crystal  symmetry  method  result
Sc2RhCuIn4  Amm2  r²SCAN  resistivity–mean free path product along the worst axis 35.8 ×10⁻¹⁶ Ω m²
Ta₄CoCu  P4/mcc, #124  r²SCAN  resistivity–mean free path product along the worst axis 14.5 ×10⁻¹⁶ Ω m²
LaRhAl₄  Cmcm, #63  r²SCAN  resistivity–mean free path product along the worst axis 43.8 ×10⁻¹⁶ Ω m²
PtTe₅  P2/m, #10  r²SCAN+rVV10  resistivity–mean free path product along the worst axis 104 ×10⁻¹⁶ Ω m²
La₃In₃Al₂  Cmcm, #63  r²SCAN  resistivity–mean free path product along the worst axis 83.4 ×10⁻¹⁶ Ω m²; current spin polarization 11 %
Ba₂Au₄Ga₃Bi  P4̄m2, #115  r²SCAN  resistivity–mean free path product along the worst axis 45.9 ×10⁻¹⁶ Ω m²
Ni₃VSe₂S₂  Cmm2, #35  r²SCAN  resistivity–mean free path product along the worst axis 65.4 ×10⁻¹⁶ Ω m²; current spin polarization -57 %
ErCuP₂  Pnma, #62  r²SCAN  resistivity–mean free path product along the worst axis 286 ×10⁻¹⁶ Ω m²
Pd₁₂CuAu₆  R3̄, #148  r²SCAN  resistivity–mean free path product along the worst axis 19.3 ×10⁻¹⁶ Ω m²; current spin polarization 28 %
C14 TiCr₂  -  r²SCAN  resistivity–mean free path product along the worst axis 13.8 ×10⁻¹⁶ Ω m²
Y8As3PSe4  R-3m  r²SCAN  resistivity–mean free path product along the worst axis 23.6 ×10⁻¹⁶ Ω m²
Cu₂AuGaSe₄  I4̄2m, #121  r²SCAN  resistivity–mean free path product along the worst axis 18.4 ×10⁻¹⁶ Ω m²